cubic GdNi3Co4O12 (Im-3) / r2SCAN / cell volume per atom: 8.9 A^3/atom
rhombohedral In4GaAs5 (R3m) / TM / cell volume per atom: 27.0 A^3/atom